{"formula": "BeTe", "sg": "F-43m", "xc": "r2SCAN+rVV10", "weighted surface energy of the Wulff shape [J/m^2]": 0.59, "flatness of the equilibrium crystal shape": 1, "elongation of the Wulff shape": 1, "sphericity (Wulff construction)": 0.90, "formation energy at a particle size of 5 nm [eV atom⁻¹]": -0.352}
{"formula": "La2Ni3PdSi4", "sg": "P-4m2", "xc": "r²SCAN", "C11 [GPa]": 221, "C12 [GPa]": 62.2, "C13 [GPa]": 102, "C33 [GPa]": 189, "C44 [GPa]": 88.1, "C66 [GPa]": 37.8}
{"formula": "SrAg2P4O12", "sg": "P4/nbm", "xc": "r²SCAN", "Froehlich coupling parameter of the electron polaron": 2.89, "electron-polaron binding energy Eb [meV]": 139, "effective mass of the electron polaron [m₀]": 0.90, "effective longitudinal optical phonon frequency [meV]": 46}
{"formula": "TiNbGeC", "sg": "P6_3mc", "xc": "PBEsol", "theoretical E_gap [eV]": 0.00}
{"formula": "UP2S7", "sg": "Fddd", "case": "absolute temperature 300 K", "xc": "r2SCAN+rVV10", "lattice thermal conductivity [W m⁻¹ K⁻¹]": 1.5, "lattice thermal conductivity κl in the absence of isotopic disorder [W m⁻¹ K⁻¹]": 1.5, "phonon thermal conductivity for a grain size of 100 nm [W m⁻¹ K⁻¹]": 0.87, "lattice thermal diffusivity αL [mm²/s]": 1.1, "volumetric heat capacity at constant volume [MJ/(m³ K)]": 1.37, "heat-capacity-weighted anharmonic phonon linewidth as a percentage of frequency": 1.5}
{"formula": "Rb2BeO2", "sg": "C2/m", "xc": "r2SCAN shifted to the HSE06 gap", "n∞": 1.61, "high-frequency dielectric constant": 2.59, "index of refraction n for 589 nm light": 1.63, "long-wavelength Δn": 0.045, "birefringence Δn at 589 nm": 0.056, "Abbe number": 34}
{"formula": "RhSbAs", "sg": "P2_1/c", "case": "point defect V_As, Δμ at the growth limit of lowest defect ΔHf", "xc": "r2SCAN with HSE06 band edges", "formation energy (EF = Eg/2) [eV]": 1.95}
{"formula": "Al(HPO4)(H2PO4)·H2O", "sg": "P2_1/c", "xc": "r2SCAN+rVV10", "E_above_hull [meV/atom]": 0.0, "cohesion energy [eV atom⁻¹]": 4.84, "mass per unit volume [g/cm3]": 2.58}